First-principles data

[r²SCAN] GaCo2LiO4 (I-42m) (remark: not the ground state): lowest ω_opt(Γ) (< 0 if imaginary) = 163.8 1/cm
[SevenNet-l3i5 (machine-learned potential)] perovskite-type Mn4C (remark: without LO-TO splitting): maximum zone-center phonon frequency (no LO-TO splitting) = 676 1/cm
[r²SCAN] Mo2ZrHfN4 (R3m): ρ_calc = 9.764 g cm⁻³, mean nearest-neighbour (NN) spacing = 2.186 angstrom, lattice parameter along the a axis = 3.187 angstrom, cell length c = 30.03 angstrom, mean bond length between the Mo site and its 6 nearest neighbours = 2.206 angstrom
[r2SCAN+D4] Ge2SiAs (R-3m): r2SCAN Boltzmann-transport lattice thermal conductivity κl along the best-conducting direction at 300 K = 37.29 W/mK
[HSE] Sn2Ca5As6 (Pbam), Ca monovacancy, Wyckoff site 4g, x = 0.13, y = 0.57, z = 0 (remark: further charges may be stable): charge-state transition level (1-/2+) referenced to the VBM = 0.02 eV, charge-state transition level (1-/2+) under the CBM = 0.78 eV, charge-state transition level (2-/1-) referenced to the VBM = 0.05 eV, charge-state transition level (2-/1-) under the CBM = 0.75 eV
[HSE] Sr2CaInO (P4/mmm): lowest ω_opt(Γ) (< 0 if imaginary) = 71.27 1/cm
[r2SCAN+U] MoSn3F9 (Cc): opposite-spin valence band edge below the VBM = 0.62 eV, opposite-spin conduction band edge above the CBM = 0.00 eV
[HSE] HgK2Cs2Sb2 (R-3m), (11-20)-oriented surface, 12.2 Å thick film: surface IP = 3.02 eV
[r²SCAN] SnAgPr (P63mc): K0 = 71 GPa
[HSE] SnTl2Cs2Br6 (C2/m): theoretical minimum direct band gap = 3.27 eV, theoretical fundamental gap including spin–orbit effects = 3.00 eV, theoretical direct gap Eg,dir with spin-orbit coupling included = 3.02 eV
[r²SCAN] AuK2PO4 (P21/m): highest lattice vibrational frequency = 1179 1/cm, highest zone-centre LO frequency = 1178 1/cm, mean phonon frequency = 363 1/cm, Debye temperature from the mean phonon frequency = 696 K, widest gap in the phonon density of states = 242 1/cm, ZPVE = 67.5 meV per atom
[r²SCAN] NiCo2Ti6 (Fmmm): logarithmic volume derivative of the magnetic moment = 2.26, bulk modulus = 142 GPa
[r2SCAN shifted to the HSE06 gap with spin–orbit coupling] IrRb3H6 (Fm-3m): direct absorption edge (α = 10 μm⁻¹) = 5.63 eV, direct absorption coefficient at 589 nm = 0.00 per μm, theoretical maximum power conversion efficiency of a 0.5 μm thick solar cell from direct absorption = 0.0 %
[HSE] glassy Si0.45La0.32Y0.12Al0.11O1.72 (remark: a learned potential made the glass): theoretical bandgap with tail states = 5.703 eV
[r²SCAN] FeCrAs (F-43m): K0 = 75 GPa
[r²SCAN] NaC4N3 (sodium tricyanomethanide) (P-1) (remark: without LO-TO splitting): maximum zone-center phonon frequency (no LO-TO splitting) = 2303 1/cm
[HSE06 with spin–orbit coupling] IrSb3 (iridium triantimonide) (Im-3), mobile electrons: thermoelectric power (TEP) at 900 K with doping of 1e+18 per cubic centimetre = -273 uV/K, thermoelectric power (TEP) at 900 K with doping of 1e+19 per cubic centimetre = -485 uV/K, thermoelectric power (TEP) at 900 K with doping of 1e+20 per cubic centimetre = -308 uV/K, thermoelectric power (TEP) at 900 K with doping of 1e+21 per cubic centimetre = -158 uV/K
[HSE06 with spin–orbit coupling] Al4SrSb2O12 (I4/m), free holes: maximum PF/τ at 300 K = 5.1 ×10¹⁰ W/(m K² s), maximum PF/τ at 600 K = 11 ×10¹⁰ W/(m K² s), maximum PF/τ at 900 K = 13 ×10¹⁰ W/(m K² s)
[r²SCAN] PtFe4 (I4/m): ρ_calc = 11.01 g cm⁻³, energy above the convex hull of competing phases = 5 meV per atom, cohesive energy Ec = 5.04 eV/atom, N(EF) = 0.53 per eV per atom
[r²SCAN] Ho2O2S (holmium oxysulfide) (P-3m1), (10-10)-oriented surface, top layer a half-occupied layer of S, then HoO (remark: 4f levels left out): theoretical surface gap = 3.13 eV
[r²SCAN] AuSb2P (Pmm2): avg. Bader vol. (Au) = 24.0 Å³, avg. Bader vol. (Sb) = 22.8 Å³, avg. Bader vol. (P) = 22.5 Å³
[r²SCAN] GaCu3Hf2 (Fmmm): Ga 4p electron count per atom (filled states) = 2.8, EF-referenced center of mass of the occupied Ga 4p partial DOS = -2.99 eV
[r²SCAN] AlAu4Mg2Ca (R-3m): interband ε2 at 3 eV = 7.8, interband ε2 at 5 eV = 3.4
[r2SCAN+rVV10] Ba2BiAlS5 (Pnma): K0 = 36 GPa
[r²SCAN] IrKRb2F6 (C2/m): shortest Ir–F distance = 2.02 angstrom, shortest K–F distance = 2.51 angstrom, shortest Rb–F distance = 2.86 angstrom
[optPBE-vdW] Zr2S (P63/mmc): theoretical bandgap energy = 0.00 eV
[r²SCAN] SnRh2Sb (Pmn21): ρ × λ (worst axis) = 65.6 ×10⁻¹⁶ Ω m²
[r²SCAN] Au3Ca2P (Pmm2): average imaginary part of the interband relative permittivity (800–2500 nm) = 13
[r²SCAN] defect chalcopyrite zinc thiogallate, at T = 300 K: phonon frequency below which 50% of the heat is carried for a grain size of 100 nm = 64 1/cm, phonon frequency below which 90% of the heat is carried for a grain size of 100 nm = 104 1/cm
[r²SCAN] Pd2Ni6LaCaB2 (P6/mmm): electric field gradient Vzz at Ca = 4.26 ×10²¹ V/m², asymmetry parameter of the electric field gradient at Ca = 0.00, size of the Ca NMR quadrupolar coupling CQ = 4.20 MHz, Ca NQR frequency ν_NQR (highest line) = 0.900 MHz, electric field gradient Vzz at La = 11.6 ×10²¹ V/m², asymmetry parameter of the electric field gradient at La = 0.00
[BEEF-vdW] InPdF6 (P-1), [100] axis strained uniaxially by +2.4% (remark: doubtful: the average over energy may be far from the value at the Fermi level itself, and can even change the other way): mean density of states in a window of roughly ±0.2 eV centred on EF = 0.591 states/eV per atom
[r2SCAN+rVV10 with HSE06 band edges] β-TeO3(01-12)/orthorhombic Ca2Sn(100) heterojunction: valence band step from Ca2Sn to TeO3 = -3.51 eV, conduction band step from Ca2Sn to TeO3 = -0.74 eV